Simulation summary

compound; space group; system; method; remark; result
spinel Y2CdS4; Fd-3m; -; r2SCAN+rVV10; -; "rms vibrational amplitude of yttrium along a single axis at T = 0 K 0.042 Å; rms vibrational amplitude of cadmium along a single axis at T = 0 K 0.043 Å; rms vibrational amplitude of sulfur along a single axis at T = 0 K 0.052 Å"
NaSi6; Cmcm; -; DFT-r2SCAN; -; DOS at the Fermi level 0.26 per eV per atom
Fe2AgIn3; P4/mmm; -; DFT-r2SCAN; -; net magnetization 0.80 μB/atom
Ca2AgGa; Amm2; -; DFT-r2SCAN; -; "real part of the dielectric function at 633 nm -7.7; imaginary part of the dielectric function at 633 nm 11"
Fm-3m TiN(100) on I4/mmm MoSi2(001); -; -; r2SCAN+rVV10; -; "work of separation per unit area 1.52 J/m^2; closest atomic contact across the interface 1.85 Å; ΔΦ (film relative to the substrate) -1.78 eV"
K4Er3ScO8; R-3m; Cr on Sc's site; r2SCAN with HSE06 band edges; -; "ZPL of the conduction-band-to-defect transition (initial charge state +1) 3.76 eV; Franck–Condon shift for electron capture at charge +1 1.14 eV; ⟨ħω⟩ (e⁻ capture, initial q = +1) 63 meV; Huang–Rhys factor (lower bound) for electron capture in the +1 charge state 18.3; classical CC-diagram barrier to nonradiative electron trapping by a defect of charge +1 1.50 eV; vertical emission energy for radiative electron capture by the +1 state 2.62 eV"
C5FeO5; C2/c; P = 3 GPa; rVV10; -; calculated bandgap energy 3.23 eV
Zr2NiRuBi2; I-42d; -; DFT-r2SCAN; -; "largest longitudinal component of the piezoelectric stress tensor in any direction 0.76 C/m2; max. longitudinal piezo coefficient d 7.0 pC/N; maximum shear piezoelectric coefficient d 13.0 pC/N; magnitude of d_h 0.0 pC/N; maximum longitudinal piezoelectric voltage coefficient g_33* 27.4 mV m/N; maximum k_t² 1.2 %"
MnPtNi2N; P4/mmm; -; DFT-HSE06; -; net magnetization 0.35 μB/atom
α-Mg3Bi2; P-3m1; -; DFT-PBE; -; "C33 66.4 GPa; C44 12.4 GPa; C66 14.0 GPa"
Na2BaCd2Sn2; R-3m; -; DFT-r2SCAN; -; ρ × λ (worst axis) 145 ×10⁻¹⁶ Ω m²
wurtzite-derived ZnTiN2; -; (010) face, film thickness 16.2 Å; DFT (LDA); -; VBM depth below vacuum 4.78 eV
TiNb3Co7Cu; R3m; -; vdW-DF3-opt1; -; density of states within about 0.4 eV of the Fermi energy 1.389 states/eV per atom
CaCuSbSe3; P2_1/m; -; DFT-r2SCAN; -; electron band mass 0.33 m_e
Cu3PO4; I-42m; -; r2SCAN with spin–orbit coupling; The undoped crystal's own electrons and holes change the coefficient by 10 μV/K or more up to 10²¹ per cm³ at 300 K, up to 10²¹ at 600 K and up to 10²¹ at 900 K, and the second set's often at heavier doping and lower temperature too. Those values, of which some even have their sign reversed, hang on the overlap, and on giving electrons and holes the same relaxation time. r2SCAN can close a real gap. HSE06 gives these bands a gap of 1.26 eV; "intrinsic S at room temperature 0 uV/K; intrinsic S at 600 K -28 uV/K; intrinsic S at 900 K -49 uV/K"
K5NaH6; C2/m; -; r2SCAN with spin–orbit coupling; -; "SOC-induced valence-band spin splitting 0.00 meV; valence-band spin-splitting strength α_v 0.00 eV Å; conduction-electron spin splitting 0.00 meV; conduction-band spin-splitting coefficient α 0.00 eV Å"